DFT results

At the r2SCAN+rVV10 level, Rb2ZrAs2S6 [P-3] shows a NN As–S separation of 2.27 Å, a NN Zr–S separation of 2.58 Å and a NN Rb–S separation of 3.31 Å.

At the DFT-r2SCAN level, Lu₃NbO₇ [P1̄] shows a Froehlich coupling parameter of the electron polaron of 5.08, a polaron binding energy for electrons of 348 meV, a hole Fröhlich coupling constant of 4.30, a hole polaron binding energy of 291 meV and a mean polar LO phonon energy of 63 meV.

At the BEEF-vdW level, orthorhombic GeS (shear strain of +3% between the [010] and [100] directions) shows a lowest optical-branch frequency at the BZ center (negative for an imaginary mode) of 33.18 cm⁻¹.

According to DFT-r2SCAN, CaRu₂O₆ [Pnma] has a net magnetization of 0.00 μ_B/atom.

At the DFT-r2SCAN level, rhabdophane-type LaPO₄ (remark: signs depend on the cell's orientation) shows a Pockels coefficient r41 of 0.09 pm/V.

According to DFT-r2SCAN, BaLa(BO₃)₂ [R3̄] has an elastic constant C11 of 122 GPa, an elastic constant C12 of 64.5 GPa, an elastic constant C13 of 61.3 GPa, an elastic constant C33 of 76.6 GPa, an elastic constant C44 of 25.0 GPa and an elastic constant C14 of 14.8 GPa.

At the DFT-r2SCAN level, Ca₂H₃Br [P3̄m1] shows a static k value of 13.5.

According to DFT-r2SCAN, LaMgGe₂ [Pnma] has an interband ε_2 at 0.5 eV of 46, an interband ε_2 at 0.75 eV of 42, an interband ε_2 at 1 eV of 33, an interband ε_2 at 1.25 eV of 19, an interband ε_2 at 1.5 eV of 18 and an interband ε_2 at 2 eV of 17.